DFT-r2SCAN predicts that cubic double perovskite Sr2CdWO6 (Fm-3m) has an energy above the hull (EAH) of 69 meV atom⁻¹, a crystal binding energy relative to isolated atoms of 5.53 eV per atom, a crystallographic density Dx of 6.77 g cm⁻³ and an energy of formation including the spin-orbit interaction of -2.559 eV per atom.